| compound | symmetry | theory | remark | net magnetic moment [μB per formula unit] |
|---|---|---|---|---|
| Pd3Ni | P63/mmc | DFT (PBEsol) | - | 1.92 |
| CrTaTe4 | Pmn21 | r²SCAN+rVV10 | another spin order may be lower | 2.92 |